Computed values

Crystal & Symmetry & Functional & Net moment [μB per formula unit] & Magnetisation [T] \\
\hline
Rb$_{2}$LiCmCl$_{6}$ & Fm-3m & r2SCAN+rVV10 & 7 & 0.29 \\